{"compound": "monoclinic K₂CeMnO₄", "space_group": "P2/m", "method": "r2SCAN+U", "energy above the ground-state hull [meV atom⁻¹]": 50, "volumetric mass density [g cm⁻³]": 4.51}